First-principles data

[r2SCAN] Pd2GaS3 (space group Cm): volume of the conventional unit cell (24 atoms) = 462.2 Å³